First-principles data

BaAuSn2As [Cmcm] | r²SCAN+rVV10 | density of states at the Fermi energy including spin-orbit interaction: 0.29 per eV per atom
K2AlInSb2 [P2/m], 2 + 2 superlattice | TPSS (remark: doubtful: it includes the strain energy of another functional's geometry) | heat of formation: -0.31 eV/atom
cubic Bi2Re2O7 [Fd-3m] | DFT (r2SCAN) | net spin moment: 0.00 μ_B/atom
Sr14Nb6O29 [P1] | DFT (r2SCAN) | bandgap (r2SCAN, SOC not included): 3.79 eV
ZnPdTeO6 [P-31c] | DFT (r2SCAN) | static dielectric constant ε0: 13.3
monoclinic TiMo3S2Se6 [Cm] | SCAN+rVV10 | electronic DOS in a window of about ±0.4 eV centered on the Fermi energy: 0.290 states/eV per atom
tetragonal Sc4AgZn3 [P4/mmm] | DFT (r2SCAN) | density of states at the Fermi level: 0.73 per eV per atom
HfWO4 [P4/nmm], (100) surface, 3.5 Å film | vdW-DF-cx (remark: doubtful: the cells may differ in a second way, such as a distortion that only some of them made, so their differences needn't come from the stated change) | E_vac − E_VBM: 3.76 eV
rhombohedral CaEu2V2O8 [R-3m] | DFT (r2SCAN) | Ca-site Vzz: -5.06 ×10²¹ V/m² | quadrupole asymmetry parameter for calcium: 0.00 | Ca NQCC (absolute value): 5.00 MHz | highest Ca NQR frequency: 1.07 MHz | Eu-site Vzz: -30.4 ×10²¹ V/m² | quadrupole asymmetry parameter for europium: 0.00
R-3m RbDyO2(10-14) on Fd-3m Si(110), fit 3 | r²SCAN+rVV10 with HSE06 band edges (remark: 4f levels left out) | valence band offset ΔEv (positive if lower in Si): -1.81 eV | conduction band offset ΔEc (positive if lower in Si): 2.11 eV
monoclinic WMo10(100) surface [C2/m], 4.8 Å thick film | DFT (PBEsol) | computed energy gap: 0.00 eV
orthorhombic SrPdAl3 [Pnma] | DFT (r2SCAN) | unscreened Drude ħω_p: 3.64 eV | lowest bare plasma energy over all polarisations: 2.77 eV | lowest volume plasmon energy Ep: 13.29 eV | negative of the ratio of the real to the imaginary part of the permittivity at 633 nm: 0.09 | solar absorptance of an opaque sample: 40 % | luminous transmittance of a 10 nm thick film: 26 %
cubic Ir3Sn7 [Im-3m], temperature: 300 K | DFT (r2SCAN) | third-order force as a percentage of the second-order force for classical thermal displacements: 17 | percentage contribution of four-phonon processes to the scattering of heat-carrying phonons: 4 | percentage contribution of tunneling to thermal conductivity: 8
VRh8Ga2 [C2/m] | DFT (r2SCAN) | density of states at the Fermi level: 0.79 per eV per atom
tetragonal Ti5TaSn2 [P-4m2] | DFT (r2SCAN) | Ta-site Vzz: 9.93 ×10²¹ V/m² | quadrupole asymmetry parameter for tantalum: 0.00 | Ta NQCC (absolute value): 761 MHz | highest Ta NQR frequency: 163 MHz | Sn-site Vzz: 0.87 ×10²¹ V/m² | quadrupole asymmetry parameter for tin: 0.72
cubic Mg4B6O13 [I-43m], conduction electrons | HSE06 + spin-orbit coupling | (S²σ/τ)_max at T = 300 K: 3.2 ×10¹⁰ W/(m K² s) | (S²σ/τ)_max at T = 600 K: 8.7 ×10¹⁰ W/(m K² s) | (S²σ/τ)_max at T = 900 K: 15 ×10¹⁰ W/(m K² s)